Computed values

Compound, Space group, Theory, Net moment per formula unit [μB]
NaBi4Mg2O4F9, "Cmc21, #36", HSEsol, 0.00